La-Co-Cu compound La<sub>3</sub>CoCu (P-1)
functional: r2SCAN
volume of the conventional unit cell (Z = 2): 271.9 Å³

Eu-La-Ni-Ga compound EuLaNiGa<sub>7</sub> (P4mm)
functional: PBE+U
volume of the conventional unit cell (10 atoms): 200.3 Å³

Zn<sub>4</sub>SeTe<sub>3</sub> (P-4m2)
functional: PBE
cell volume V: 226.1 Å³
number of formula units Z: 1
volume per atom: 28.26 Å³

SnGeSi2O8 (C2)
functional: SevenNet-0+D3(BJ) (machine-learned potential)
volume of the unit cell: 355.0 Å³
number of formula units Z: 2
volume per atom: 14.79 Å³